Calculated properties

When Sr3BCNCl2 (space group Pnma) is calculated with r2SCAN, the elastic stiffness constant C11 is 70.7 GPa, the elastic stiffness constant C12 is 25.5 GPa, the elastic stiffness constant C13 is 34.4 GPa, the elastic stiffness constant C22 is 95.5 GPa, the elastic stiffness constant C23 is 28.6 GPa and the elastic stiffness constant C33 is 108 GPa.

We ran r2SCAN on ordered In1.5Ga0.5O3 (space group Ia-3) and found that its elastic stiffness constant C11 is 274 GPa, its elastic stiffness constant C12 is 128 GPa and its elastic stiffness constant C44 is 71.4 GPa.

We ran r²SCAN+U on YBiFe6B8O24 (space group P2) and found that its elastic stiffness constant C11 is 332 GPa, its elastic stiffness constant C12 is 150 GPa, its elastic stiffness constant C13 is 115 GPa, its elastic stiffness constant C22 is 338 GPa, its elastic stiffness constant C23 is 141 GPa and its elastic stiffness constant C33 is 210 GPa.

We ran r2SCAN on Zn3NiCa4 (space group Pmm2) and found that its elastic stiffness constant C11 is 46.5 GPa, its elastic stiffness constant C12 is 26.9 GPa, its elastic stiffness constant C13 is 30.3 GPa, its elastic stiffness constant C22 is 64.2 GPa, its elastic stiffness constant C23 is 29.2 GPa and its elastic stiffness constant C33 is 48.3 GPa.